{"formula": "monoclinic InCuP2O6", "sg": "C2", "xc": "PBE+D3", "unit cell volume (20 atoms) [Å³]": 240.9}